Compound	Symmetry	Functional	Volume-normalized absorption cross section of a small nanosphere in water (400–700 nm) [μm²/μm³]	Volume-normalized absorption cross section of a small nanosphere in water (700–1350 nm) [μm²/μm³]
Y8SiAs3Te4	R-3m	r²SCAN+rVV10	12	12
La2PtP	R-3m	r²SCAN+rVV10	8.1	8.9
Co3B	Cmcm	r2SCAN meta-GGA	15	5.0
Hf4AlGeC2	P-6m2	r2SCAN meta-GGA	16	5.3